Computed values

## CrGaRh₂ (space group I4/mmm, No. 139)
r2SCAN results
electric field gradient (EFG) V_zz at rhodium nuclei: 3.44 ×10²¹ V/m²
EFG asymmetry parameter η at the Rh site: 0.04
electric field gradient (EFG) V_zz at chromium nuclei: -0.61 ×10²¹ V/m²
EFG asymmetry parameter η at the Cr site: 0.59
absolute value of the nuclear quadrupole coupling constant of chromium: 2.20 MHz
highest Cr NQR frequency: 1.16 MHz

## AgCa₂FeN (space group P4/mmm, No. 123)
r²SCAN with spin–orbit coupling results
orbital magnetic moment of iron with spins along c: 0.066 μ_B

## Ca2Mn2O5 (space group Pbam)
HSE06 results
max abs(m) in Mn atomic spheres: 3.16 μ_B

## YCuGa3 (space group I4mm)
r2SCAN results
Re ε_r at 633 nm wavelength: 6.6
imaginary part of the dielectric function at 633 nm: 36

## SiTi₄ (space group C2/m, No. 12)
r2SCAN results
mean atomic volume: 16 Å^3/atom

## BeCd₂S₄Zn (space group P4̄2m, No. 111)
PBEsol results
static dielectric constant κ: 9

## Co₂Sc₃Si₄ (space group C2/m, No. 12)
r2SCAN results
elastic stiffness constant C44: 88.1 GPa
elastic stiffness constant C55: 61.1 GPa
elastic stiffness constant C66: 112 GPa
elastic stiffness constant C15: 2.6 GPa
elastic stiffness constant C25: 6.5 GPa
elastic stiffness constant C35: -32.5 GPa

## InK₃La₂S₆ (space group C2/m, No. 12)
HSE06 results
calculated min. direct gap: 3.07 eV
calculated band gap including spin-orbit coupling: 2.90 eV